First-principles data

phonons alone in PBEsol, with the spins held in order, at 300 K gives cubic FeRu2Ti (space group Fm-3m) a phonon contribution to the electrical resistivity at room temperature of 23.91 μΩ cm and a phonon-limited electron MFP at room temperature of 10.2 nm.